DFT results

Compound & Space group & Functional & HSE06+SOC band gap [eV] \\
\hline
orthorhombic Ag$_{2}$HgSiO$_{4}$ & Fmm2 & HSE06 with spin-orbit coupling & 1.05 \\